* rhombohedral K2Sn2O3 in R-3m: r2SCAN electron eff. mass (ab plane) 0.43 m_e, m_e* along c 0.63 m_e
* intermetallic La3In in P63/mmc, hexagonal: r2SCAN density of electronic states at ε_F 1.10 per eV per atom
* Li4GeO4 in Cmcm, Eu on Li's site, site 8g at 0.15 0.27 0.25, in the growth that favours it most: r2SCAN with HSE06 band edges defect formation energy at mid-gap 1.87 eV
* Ca3ZrNb2N6 (calcium zirconium niobium nitride) in C2/m, monoclinic: r2SCAN elastic stiffness constant C44 134 GPa, elastic stiffness constant C55 133 GPa, elastic stiffness constant C66 153 GPa, elastic stiffness constant C15 -13.9 GPa, elastic stiffness constant C25 13.0 GPa, elastic stiffness constant C35 0.3 GPa
* CsZnNpTe3 (cesium zinc neptunium telluride) in Cmcm, orthorhombic: r2SCAN+rVV10 electron DOS effective mass 0.58 m_e, conduction band effective density of states N_c at 300 K 1.1e+19 cm^-3, CB1–CB2 separation within the CBM spin channel 0.20 eV, spin splitting between the conduction band edges 0.29 eV, effective mass of holes 0.60 m_e, effective hole mass for density of states calculations 1.3 m_e
* K2EuI4 (potassium europium iodide) in Pbam, orthorhombic: r2SCAN+rVV10 occupied I 5p band center relative to the valence band maximum -3.65 eV
* RhSbS3 in Pnma, interstitial Rh, in the growth that favours it most: r2SCAN with HSE06 band edges (remark: further charges may be stable) formation energy E_f of the defect with charge +3 for a Fermi level at the top of the valence band 0.33 eV, formation energy E_f of the defect with charge +2 for a Fermi level at the top of the valence band 0.75 eV, formation energy E_f of the defect with charge +1 for a Fermi level at the top of the valence band 1.40 eV, formation energy E_f of the defect with charge 0 for a Fermi level at the top of the valence band 1.93 eV, formation energy E_f of the defect with charge -1 for a Fermi level at the top of the valence band 2.61 eV
* Al4CON2 in I-42m, tetragonal: r2SCAN specific isochoric heat capacity c_v at T = 298 K 0.762 kJ/(kg K)